{"formula": "CrITe2V", "sg": "Pnma", "xc": "r2SCAN", "net moment per formula unit [μB]": 6.0}
{"formula": "LuMoO4", "sg": "C2/c", "xc": "r²SCAN0", "total magnetic moment [μB/formula unit]": 0.00}
{"formula": "CaP2Zn2", "sg": "P-3m1", "xc": "HSEsol", "total spin moment per formula unit [μB]": 0.00}
{"formula": "Cr2CuRh", "sg": "P4/mmm", "xc": "r2SCAN", "net moment [μB/formula unit]": 0.00}
{"formula": "C16H32CuN14O6", "sg": "P-1", "xc": "r²SCAN+rVV10", "net magnetic moment [μB per formula unit]": 1.00}
{"formula": "Rb2BaNp2O7", "sg": "I4/mmm", "xc": "r2SCAN", "magnetic moment [μB per formula unit]": 0.00}
{"formula": "Ba2IrN2Rh", "sg": "P4/mmm", "xc": "r2SCAN", "total magnetic moment [μB per formula unit]": 0.00}
{"formula": "BT2 (BaTi2O5)", "sg": "Pnma", "xc": "r2SCAN", "magnetic moment [μB per formula unit]": 0.00}